First-principles data

In experiments on BiFeO3 (R3c), the ordered moment is 3.7 μB (perovskite, for Fe, neutron diffraction). vdW-DF3-opt2 gives rhombohedral bismuth ferrite (space group R3c, #161) a Fe spin moment of 3.42 Bohr magnetons. Experiment gives Fe2O3 (R-3c) an ordered moment of 5 μB (α, corundum, for Fe). PBE+D3 predicts that hematite (iron(III) oxide) has a Fe spin moment of 3.28 Bohr magnetons.